Calculated properties

Ru2Co2PtAl5 intermetallic in P4mm by PBE => unit-cell volume 130.4 Å³, number of formula units Z 1
praseodymium zinc arsenide PrZn3As3 in P6_3/mmc by PBE => unit-cell volume (Z = 2) 318.8 Å³
copper indium sulfide CuInS2 in R3m by PBEsol => unit-cell volume (hexagonal axes) 248.8 Å³, number of formula units Z 3, volume per atom 20.73 Å³
scheelite-type INaO4 in I4_1/a by r2SCAN => unit-cell volume (Z = 4) 334.6 Å³
lanthanum gallium chromium oxide La8Ga7CrO24 in P-1 by HSE06 => unit-cell volume (40 atoms) 472.0 Å³
Sc3ZnC in Pm-3m by r2SCAN => unit-cell volume (5 atoms) 90.75 Å³
silver aluminum selenide AgAlSe2 in R-3m by r2SCAN => unit-cell volume (hexagonal axes) 277.5 Å³, number of atoms in the cell 12
As4Se8Si in C2 by r2SCAN+rVV10 => unit-cell volume (Z = 2) 950.3 Å³
cobalt ruthenium arsenide CoRuAs2 in P2_1/m by PBEsol => unit-cell volume 112.4 Å³, number of atoms in the cell 8
cesium potassium rhodium chloride Cs2KRhCl6 in Fm-3m by HSE06 => unit-cell volume (40 atoms) 1233 Å³, volume per atom 30.82 Å³
scandium hafnium telluride ScHf4Te4 in I4/m by PBEsol => unit-cell volume 424.6 Å³, number of formula units Z 2
body-centered cubic Sn by r2SCAN => unit-cell volume 53.74 Å³, number of atoms in the cell 2